{"formula": "Ga3MnY3", "sg": "C2/m", "xc": "r2SCAN", "cell volume per atom [A^3/atom]": 22}
{"formula": "GaZn5Zr6", "sg": "Immm", "xc": "r2SCAN", "cell volume per atom [A^3/atom]": 18}